Simulation summary

Ba2Co(AsO4)2 in P-1, T/K = 600; r2SCAN+U; frequency below which heat is carried (50%): 42 cm-1; frequency below which heat is carried (90%): 176 cm-1
cadmium phosphite in R-3, T/K = 600; r2SCAN; frequency below which heat is carried (50%): 39 cm-1; frequency below which heat is carried (90%): 96 cm-1